Within DFT-r2SCAN, KAgTa2O6 [R32, #155] is found to have a magnetic moment of 0.00 μB per formula unit.

Hf2ZrSe6 [P-31m, #162] was studied in r2SCAN+D4, where its magnetic moment equals 0.00 μB per formula unit.

Ti3WCo2O [Fd-3m] was studied in DFT-r2SCAN, where its magnetic moment equals 3.17 μB per formula unit.

Zr3Pt4Sb4 [Pc, #7] was studied in DFT-r2SCAN, where its magnetic moment equals 0.00 μB per formula unit.